## AlZnTi (P-6m2, #187)
SevenNet-l3i5 (machine-learned potential) results
volume of the conventional unit cell (3 atoms): 46.90 Å³

## Al6ZrSc2 (P6/mmm, #191)
PET-OMat-S (machine-learned potential) results
volume of the conventional unit cell: 164.5 Å³
number of formula units Z: 1

## TiAgCu3Te4 (I222, #23)
r2SCAN results
volume of the conventional unit cell: 449.1 Å³
number of atoms in the cell: 18
volume per atom: 24.95 Å³

## Ag3HfF7 (Cm)
HSE06 results
volume of the conventional unit cell: 350.0 Å³
number of atoms in the cell: 22
volume per atom: 15.91 Å³

## Sc2Sn2O5 (P2/c)
r²SCAN+rVV10 results
volume of the conventional unit cell (Z = 2): 283.0 Å³

## Ir2Sr2Si5Ge (Amm2, #38)
PBEsol results
volume of the conventional unit cell: 366.0 Å³
number of atoms in the cell: 20

## PbCsBrCl2 perovskite (P4/mmm, #123)
PBEsol results
volume of the conventional unit cell (Z = 1): 186.3 Å³

## PdSrAs (Cmcm, #63)
SevenNet-0 (machine-learned potential) results
volume of the conventional unit cell: 289.1 Å³
number of atoms in the cell: 12

## Cd2SiTe4 (I-4, #82)
vdW-DF3-opt2 results
volume of the conventional unit cell: 450.1 Å³
number of atoms in the cell: 14

## Ga2MnMg (P4/mmm, #123)
r2SCAN results
volume of the conventional unit cell: 64.88 Å³
number of atoms in the cell: 4
volume per atom: 16.22 Å³

## Ga2CuPt (I-4m2, #119)
PET-OMat-S (machine-learned potential) results
volume of the conventional unit cell: 116.6 Å³
number of atoms in the cell: 8

## SbSn2 (P2, #3)
PET-OMAD-S (machine-learned potential) results
volume of the conventional unit cell (12 atoms): 327.5 Å³

## InAu2Ag4NbTi2 (P4/mmm, #123)
r2SCAN results
volume of the conventional unit cell (10 atoms): 177.2 Å³

## AlRu2P (P4/mmm, #123)
vdW-DF2 results
volume of the conventional unit cell (Z = 1): 55.82 Å³

## Al3Ga3N4Sb2 (P3m1, #156)
rev-vdW-DF2 results
volume of the conventional unit cell: 188.7 Å³
number of atoms in the cell: 12

## Nb2O3F3 (P2)
HSE06 results
volume of the conventional unit cell: 259.5 Å³
number of atoms in the cell: 16
volume per atom: 16.22 Å³